Calculated properties

orthorhombic Cl1 H2 Na1 (#63) / r2SCAN+rVV10 / exfoliation energy 7.4 meV/Å² / exfoliation energy 21 meV/atom / exfoliation energy without relaxing the layer 10.8 meV/Å² / layer ionisation energy 7.20 eV
orthorhombic Ba1 Ca1 Zn1 (#63) / r2SCAN+rVV10 / exfoliation energy 43.4 meV/Å² / exfoliation energy 143 meV/atom / layer states at Fermi level 0.91 per eV per atom / layer work function 2.41 eV / layer thickness between outermost nuclei 8.38 Å